Computed values

Task: estimate the r2SCAN+rVV10 result for palladium(IV) oxide in P3̄m1.
Answer: elastic shear modulus 53.8 GPa, elastic modulus 133 GPa, Poisson ratio 0.24, density ρ 6.89 g/cc, bulk modulus −V(∂P/∂V) 50.1 GPa and universal anisotropic index 7.2
Experimentally, PdO2 (rutile, P42/mnm) has a density of 7.44 g/cm³ (powder, pycnometric).

Task: estimate the rVV10 result for a neutral vacancy on the hydrogen sublattice (site 3 of 3) in MnC₆N₆H₈O₂ in C2/m (46 atoms per supercell, pure elements as reference).
Answer: E_f 2.06 eV

Task: estimate the r2SCAN+rVV10 result for BaHfN₂ (001) covered by cubic TaN (100).
Answer: shortest interatomic distance across the interface 2.87 angstrom and interfacial dipole 1.34 eV

Q: What does r2SCAN+rVV10 with HSE06 band edges give for V on Sn's site in MgHgSn2P4 in I-4 (site 2d at 0 0.5 0.75)?
A: The number of unpaired electrons (q = +1) is 0.00, the number of unpaired electrons (q = 0) is 1 and the number of unpaired electrons (q = -1) is 2.

Q: What does HSE give for HfIr₂Mg in Fm3̄m (constrained to the MgTiIr₂ lattice)?
A: The near-Fermi-level density of states (DOS, window half-width ≈ 0.2 eV) is 0.021 states/eV per atom.

Task: estimate the r²SCAN result for ZrPd4Pt in Cmmm.
Answer: electric field gradient Vzz at Zr -0.91 ×10²¹ V/m², Zr quadrupolar coupling constant CQ (absolute value) 3.87 MHz and highest ν_NQR(Zr) 1.16 MHz

Q: What does r2SCAN+rVV10 give for RbPuAu2Sb2 in P-3m1?
A: The plasma energy ħω_p is 0.31 eV, the √⟨v_F²⟩ is 1.60 ×10⁵ m/s, the resistivity–mean free path product (ρλ) is 986 ×10⁻¹⁶ Ω m², the lowest plasma frequency ωp is 0.08 eV, the largest intraband plasma frequency is 0.37 eV and the resistivity × MFP along the best axis is 684 ×10⁻¹⁶ Ω m².

Task: estimate the r²SCAN result for MgY₅Zn₆ in Immm.
Answer: reflectance (λ = 450 nm) 53 %, reflectance (λ = 550 nm) 49 %, reflectance (λ = 633 nm) 50 % and reflectance (λ = 650 nm) 50 %

Q: What does r2SCAN+rVV10 give for C₁₀H₁₁NO₄S in P1̄?
A: The K0 is 10 GPa.

Task: estimate the r²SCAN result for F₆PbPdRb₂ in Fm3̄m.
Answer: dNN(Pd–F) 2.17 angstrom, dNN(Pb–F) 2.38 angstrom and dNN(Rb–F) 3.22 angstrom

Q: What does GGA-PBEsol give for KLiO₄Zn₃ in Cm?
A: The hole effective mass mh* harmonically averaged over directions is 1.002 m_e.

Q: What does r2SCAN+rVV10 give for Bi₃N₂Sr₇ in Cmmm?
A: The cell volume per atom is 29.5 Å³/atom.

Task: estimate the GGA-PBEsol result for IrSi₂V₅ in P4̄m2.
Answer: heat of formation -0.65 eV/atom

Task: estimate the r2SCAN+rVV10 result for BiLa₇N₂Sb₂ in I4/mmm.
Answer: dNN(La–N) 2.44 angstrom, dNN(La–Sb) 3.35 angstrom and dNN(La–Bi) 3.50 angstrom

Q: What does r²SCAN give for Ba3MnN3 in P63/m?
A: The heat of formation is -0.82 eV/atom.

Q: What does HSE give for C₁₁H₁₁BrO₂S in P1̄?
A: The calculated band-gap energy is 4.75 eV.

Q: What does r²SCAN give for BaO₆SbTa in P3̄1c?
A: The average second-order on-site IFC of Ba atoms is 78 N/m, the average second-order on-site IFC of Ta atoms is 511 N/m, the average second-order on-site IFC of Sb atoms is 594 N/m and the average second-order on-site IFC of O atoms is 224 N/m.

Task: estimate the SCAN+rVV10 result for a neutral H interstitial in BaV2F6 in P-31m (27-atom cell) (remark: not the ground state).
Answer: total spin magnetic moment of the cell 17 μ_B and max. atomic spin moment ms 2.582 μ_B

Q: What does HSE give for BaF₁₂K₂V₃ in C2/m?
A: The size of the largest magnetic moment inside any vanadium atomic sphere is 1.89 μ_B.

Q: What does r2SCAN+rVV10 give for Se (101̄0) covered by LiTl (110) (remark: this method failed a lab check: work of separation)?
A: The ideal work of separation (W_sep) is 1.74 J/m².

Q: What does r²SCAN give for Cs2SrNpO6 in Fm-3m?
A: The CIELAB lightness L* is 48, the CIE a* is -1, the colour coordinate b* is -11 and the C*ab is 11.

Task: estimate the r2SCAN+rVV10 result for ordered In₀.₂₅Ga₀.₇₅Te in P3.
Answer: density ρ 5.24 g/cc, decomposition energy ΔEd (compound minus competing phases) 25 meV/atom and cohesive energy 3.12 eV/atom

Q: What does r2SCAN with HSE06 band edges give for fluorine substituting for oxygen in sphene (calcium titanosilicate) in C2/c (4e Wyckoff site, (x, y, z) = (0, 0.07, 0.25)) (remark: further charges may be stable; Its formation energy is below zero at every Fermi level, so either the crystal takes up this defect in bulk, or a competing phase that would limit it isn't listed)?
A: The PL band width W(300 K) for hole capture by the 0 state is 0.74 eV.

Task: estimate the GGA-PBEsol result for Cl₆LiRb₂Sb in Fm3̄m.
Answer: heat of formation -1.57 eV/atom